{"formula": "Ca₂CoZrO₆", "sg": "No. 14", "xc": "r²SCAN+U", "energy above hull [meV/atom]": 65, "density [g/cm³]": 4.75}